First-principles data

| Formula | Symmetry | Method | Result |
|---|---|---|---|
| SrAu2Al3 | C2/m, monoclinic | r2SCAN | Sr 4d projected DOS at the Fermi level (states/eV per Sr atom) 0.46; Au 5d projected DOS at the Fermi level (states/eV per Au atom) 0.088; Al 3p projected DOS at the Fermi level (states/eV per Al atom) 0.39 |
| ZrTi2 | Cmcm | r2SCAN | Zr 4d projected DOS at the Fermi level (states/eV per Zr atom) 0.79; Ti 3d projected DOS at the Fermi level (states/eV per Ti atom) 1.14 |
| SrLa2InN | P4/mmm, tetragonal | r²SCAN+rVV10 | Sr 4d projected DOS at the Fermi level (states/eV per Sr atom) 0.31; La 5d projected DOS at the Fermi level (states/eV per La atom) 0.54; La 4f projected DOS at the Fermi level (states/eV per La atom) 0.041; In 5s projected DOS at the Fermi level (states/eV per In atom) 0.008; In 5p projected DOS at the Fermi level (states/eV per In atom) 0.75; N 2p projected DOS at the Fermi level (states/eV per N atom) 0.027 |
| La5Ir2Cu | I4/mcm, tetragonal | r2SCAN | La 5d projected DOS at the Fermi level (states/eV per La atom) 1.23; La 4f projected DOS at the Fermi level (states/eV per La atom) 0.13; Ir 5d projected DOS at the Fermi level (states/eV per Ir atom) 0.28; Cu 3d projected DOS at the Fermi level (states/eV per Cu atom) 0.085 |
| Hf5Ti5Ge6 | Amm2, orthorhombic | r2SCAN | Hf 5d projected DOS at the Fermi level (states/eV per Hf atom) 0.44; Ti 3d projected DOS at the Fermi level (states/eV per Ti atom) 0.88; Ge 4s projected DOS at the Fermi level (states/eV per Ge atom) 0.004; Ge 4p projected DOS at the Fermi level (states/eV per Ge atom) 0.058 |
| Mg2Pd3As2 | C2/m, monoclinic | r2SCAN | Pd 4d projected DOS at the Fermi level (states/eV per Pd atom) 0.25; As 4s projected DOS at the Fermi level (states/eV per As atom) 0.040; As 4p projected DOS at the Fermi level (states/eV per As atom) 0.55 |
| SrCa5Ga6 | Cmmm, orthorhombic | r2SCAN | Sr 4d projected DOS at the Fermi level (states/eV per Sr atom) 0.35; Ca 3d projected DOS at the Fermi level (states/eV per Ca atom) 0.28; Ga 4s projected DOS at the Fermi level (states/eV per Ga atom) 0.045; Ga 4p projected DOS at the Fermi level (states/eV per Ga atom) 0.46 |
| Pd8Pt2Sb | C2/m, monoclinic | r2SCAN | Pd 4d projected DOS at the Fermi level (states/eV per Pd atom) 0.89; Pt 5d projected DOS at the Fermi level (states/eV per Pt atom) 1.46; Sb 5s projected DOS at the Fermi level (states/eV per Sb atom) 0.11; Sb 5p projected DOS at the Fermi level (states/eV per Sb atom) 0.26 |